Calculated properties

formula; space group; theory; total magnetic moment per formula unit [μB]
monoclinic In4GaAs5; #5; HSE06; 0.00